| formula | space group | system | method | remark | result |
|---|---|---|---|---|---|
| SrLa$_{2}$RuO$_{6}$ | R$\bar{3}$, No. 148 | point defect Cl$_{O}$, 1/24 substitution | r²SCAN+rVV10 | - | net spin moment of the cell 7 μB; largest spin moment on one atom 1.330 μB |
| TaS2 | P-6c2 | - | r²SCAN+rVV10 | - | barrier to sliding 0.15 meV/Å²; barrier to sliding, at the harder gap if there are two 0.15 meV/Å² |
| SnGeTe2 | R3m | Ga on Ge's site | r²SCAN+rVV10 with HSE06 band edges | - | unpaired electrons (charge +1) 0.00; unpaired electrons (charge 0) 1; unpaired electrons (charge -1) 0.00 |
| EuCu$_{2}$Ga$_{3}$ | P6/mmm, No. 191 | - | r²SCAN | - | electrons per atom (filled shells, Ga 4s) 1.0; band centre from the Fermi level (filled shells, Ga 4s) -6.94 eV; electrons per atom (filled shells, Ga 4p) 2.4; band centre from the Fermi level (filled shells, Ga 4p) -3.52 eV |
| Na$_{2}$CePaTe$_{4}$ | P2/m, No. 10 | - | r²SCAN+rVV10 | - | calculated band gap with spin-orbit coupling 0.00 eV |
| U$_{2}$Ir$_{2}$In | P4/mbm, No. 127 | - | GGA-PBEsol | - | density of states within about 0.2 eV of the Fermi level 1.956 states/eV per atom; spin polarisation near the Fermi level 40.19 %; largest spin moment on one atom 0.445 μB |
| SrMg4Pd | Pmma | - | r²SCAN | - | shear modulus 18 GPa; Young's modulus 47 GPa |
| amorphous Ge$_{36}$Sb$_{16}$Te$_{31}$Se$_{17}$ (at.%) | - | - | r²SCAN+rVV10 | a learned potential made the glass; this method failed its lab check; its conductivities tend to be low | Allen-Feldman thermal conductivity (600 K) 0.169 W/(m K) |
| C$_{10}$H$_{8}$F$_{3}$NO$_{3}$S | P2$_{1}$, No. 4 | - | r²SCAN+rVV10 | - | volume 10.0 Å³/atom |
| Al2BAs3 | P3m1 | at 3 GPa | GGA-PBEsol | - | calculated smallest direct gap 0.482 eV |
| Ce$_{3}$Ga$_{4}$Cl(101) surface | I4/mcm, No. 140 | top layer Cl, then Ga | r²SCAN | - | work function 3.75 eV |
| Bi (0001)/ZnSb (001) interface | - | - | r²SCAN+rVV10 | this method failed a lab check: work of separation | work of separation 0.369 J/m² |
| Ag$_{3}$ZrF$_{8}$ | Pm$\bar{3}$m, No. 221 | - | HSE | - | calculated band gap 0.00 eV |
| GaSiAsTe | P3m1, No. 156 | - | r²SCAN+rVV10 | without LO-TO splitting | highest zone-center phonon 437 cm-1 |
| Ag$_{2}$CdGeTe$_{2}$Se$_{2}$ | C2, No. 5 | - | r²SCAN+rVV10 | - | highest phonon frequency 269 cm-1; highest longitudinal phonon frequency at gamma 269 cm-1; mean phonon frequency 117 cm-1; Debye temperature of the mean phonon frequency 225 K; widest phonon gap 39 cm-1; zero point energy 21.8 meV/atom |
| CsScUS$_{5}$ | Cmcm, No. 63 | - | r²SCAN+rVV10 | - | bulk modulus 39 GPa |